Computed values

Q: What does r2SCAN give for Ag1 O6 Te1 Ti1 in C2/c, monoclinic?
A: The rms displacement at 298 K (Te, a) is 0.065 Å, the rms displacement at 298 K (Te, b) is 0.070 Å, the rms displacement at 298 K (Te, c) is 0.078 Å, the rms displacement at 298 K (O, a) is 0.086 Å, the rms displacement at 298 K (O, b) is 0.089 Å and the rms displacement at 298 K (O, c) is 0.093 Å.

Q: What does r2SCAN give for Al1 In1 O5 Sr2 in Cmc2_1, orthorhombic?
A: The rms displacement at 298 K (Al, a) is 0.064 Å, the rms displacement at 298 K (Al, b) is 0.088 Å, the rms displacement at 298 K (Al, c) is 0.074 Å, the rms displacement at 298 K (O, a) is 0.077 Å, the rms displacement at 298 K (O, b) is 0.089 Å and the rms displacement at 298 K (O, c) is 0.086 Å.

Q: What does r²SCAN+rVV10 give for ordered Sc2Te2.5S0.5 in C2/m, monoclinic?
A: The rms displacement at 298 K (S, a) is 0.090 Å, the rms displacement at 298 K (S, b) is 0.095 Å and the rms displacement at 298 K (S, c) is 0.098 Å.

Q: What does r²SCAN+U give for Ca1 Fe1 O12 P3 Ti1 in R3c, rhombohedral?
A: The rms displacement at 298 K (P, c) is 0.072 Å, the rms displacement at 298 K (P, perpendicular to c) is 0.063 Å, the rms displacement at 298 K (O, c) is 0.103 Å and the rms displacement at 298 K (O, perpendicular to c) is 0.107 Å.